Calculated properties

formula, space group, theory, result
AgAlTe2, P-4m2, GGA-PBEsol, cell volume 120.2 Å³; number of formula units Z 1
La₂YScS₆, No. 14, r²SCAN, cell volume (Z = 2) 482.2 Å³
Ag₂ZnSiO₄, No. 7, r²SCAN, cell volume 208.1 Å³; number of atoms in the cell 16; volume per atom 13.01 Å³
Ti₆CSb, No. 148, r²SCAN, cell volume (hexagonal axes) 389.6 Å³; number of formula units Z 3
CuInSb, No. 107, r²SCAN, cell volume (Z = 2) 130.1 Å³; volume per atom 21.69 Å³
Hf₂ZrC₂OF, No. 160, r²SCAN, "cell volume (hexagonal axes, 21 atoms) 258.7 Å³"
D019 MoCo3, P63/mmc, r²SCAN, cell volume (8 atoms) 92.24 Å³
LaSbSe, Pnma, r2SCAN+rVV10, cell volume (12 atoms) 343.6 Å³
TlAlSiTe₄, No. 23, HSEsol, cell volume 462.7 Å³; number of atoms in the cell 14; volume per atom 33.05 Å³
CsRbLi2Hg2Se4, Cmm2, AM05, cell volume 567.5 Å³; number of formula units Z 2
WCl4, P21/c, r2SCAN+rVV10, cell volume 233.6 Å³; number of formula units Z 2; volume per atom 23.36 Å³
Sn₂CGe, No. 160, revPBE, cell volume (hexagonal axes) 278.4 Å³; number of atoms in the cell 12; volume per atom 23.20 Å³
Cs₂AgIrCl₆, No. 225, HSE06, cell volume (Z = 4) 1095 Å³
copper tantalum telluride (Cu₃TaTe₄), No. 215, HSE06, cell volume (8 atoms) 218.8 Å³
silicon phosphide (SiP), No. 164, HSE06, cell volume 92.84 Å³; number of atoms in the cell 4
NiTiMoO6, Pbcn, r2SCAN+U, cell volume (36 atoms) 379.1 Å³
barium chromate(V) (Ba₃Cr₂O₈), No. 5, r2SCAN+U, cell volume 407.9 Å³; number of atoms in the cell 26
Mg₂STe, No. 26, r²SCAN, cell volume (8 atoms) 221.1 Å³; volume per atom 27.63 Å³
HfSiC₂, No. 26, GGA-PBEsol, cell volume 100.5 Å³; number of atoms in the cell 8
Fe3Al3Si2, P-1, r²SCAN, cell volume 199.7 Å³; number of atoms in the cell 16
MnPtGe, No. 187, r²SCAN, cell volume 46.41 Å³; number of formula units Z 1
ScTi₂Mn, No. 129, r²SCAN, cell volume 137.4 Å³; number of formula units Z 2; volume per atom 17.18 Å³
YGaSi, Imma, r²SCAN, cell volume 237.6 Å³; number of atoms in the cell 12
In₂Al₂Ga₄As₅N₃, No. 6, GGA-PBEsol, cell volume (Z = 1) 299.2 Å³
calcium acid pyrophosphate (CaH₂P₂O₇), No. 15, r2SCAN+rVV10, cell volume (48 atoms) 562.1 Å³
BaCaS₂, No. 194, GGA-PBEsol, cell volume 211.6 Å³; number of atoms in the cell 8; volume per atom 26.45 Å³
La₂Ga₃Al₅, No. 72, r²SCAN, cell volume 826.8 Å³; number of formula units Z 4; volume per atom 20.67 Å³
Sr₃CaO₄, No. 221, GGA-PBEsol, cell volume 128.5 Å³; number of formula units Z 1; volume per atom 16.07 Å³
Na2TeCl5, Cmcm, r2SCAN+rVV10, cell volume (Z = 4) 920.0 Å³
LuNbC₂, No. 166, LDA+U, cell volume (hexagonal axes) 143.2 Å³; number of atoms in the cell 12; volume per atom 11.93 Å³
Li2Sc2Ti3RuO12, P1, r²SCAN, cell volume 205.1 Å³; number of atoms in the cell 20
AgZnSeBr, Pca21, r2SCAN+rVV10, cell volume (16 atoms) 408.8 Å³; volume per atom 25.55 Å³